DFT results

- Sr3InP3 (Cmce): r²SCAN+rVV10 CBM effective mass 0.56 m₀